| compound | symmetry | theory | result |
|---|---|---|---|
| Ag5Fe3F14 | R-3m | DFT (r2SCAN) | volume of the unit cell (hexagonal axes, Z = 3) 923.3 Å³ |
| IrAg5 | Cmmm, orthorhombic | vdW-DF-cx | volume of the unit cell 197.1 Å³; number of atoms in the cell 12; volume per atom 16.43 Å³ |
| VMoN | P4/nmm | DFT (r2SCAN) | volume of the unit cell (6 atoms) 66.35 Å³ |
| W4Cr9 | R-3m, rhombohedral | DFT (PBEsol) | volume of the unit cell (hexagonal axes, 39 atoms) 494.8 Å³ |
| Ca2PbN | Cmcm, orthorhombic | DFT (r2SCAN) | volume of the unit cell (16 atoms) 358.4 Å³ |
| SrCa2F6 | C2/m, monoclinic | PBE+D3(BJ) | volume of the unit cell 263.5 Å³; number of atoms in the cell 18 |
| Mg2Co2Ga3 | C2/m | DFT (PBEsol) | volume of the unit cell 213.5 Å³; number of formula units Z 2 |
| Tl2Te3 (dithallium tritelluride) | C2/c, monoclinic | DFT (r2SCAN) | volume of the unit cell (Z = 4) 696.0 Å³; volume per atom 34.80 Å³ |
| Ag3ClF4 | Cc | DFT (r2SCAN) | volume of the unit cell 540.5 Å³; number of formula units Z 4 |
| Lu3Si5 | P-62m | DFT (r2SCAN) | volume of the unit cell (Z = 1) 144.6 Å³ |
| AgCu2Al | R-3m | DFT (PBE) | volume of the unit cell (hexagonal axes, Z = 6) 337.5 Å³; volume per atom 14.06 Å³ |
| ordered Cu3Sn0.5Si0.5 | Pmm2, orthorhombic | PET-MAD-S 1.6 (machine-learned potential) | volume of the unit cell (8 atoms) 102.9 Å³ |
| Y3Sc2SiTe5 | C2/m, monoclinic | DFT (r2SCAN) | volume of the unit cell (Z = 2) 652.6 Å³ |
| In3AlP2Sb2 | R3m, rhombohedral | DFT (PBEsol) | volume of the unit cell (hexagonal axes, 24 atoms) 683.3 Å³ |
| Lu5SbBi4 | I4/m, tetragonal | DFT (PBEsol) | volume of the unit cell (Z = 2) 569.3 Å³ |
| Zn3(PO4)2 | P-1 | DFT (r2SCAN) | volume of the unit cell (Z = 1) 145.3 Å³ |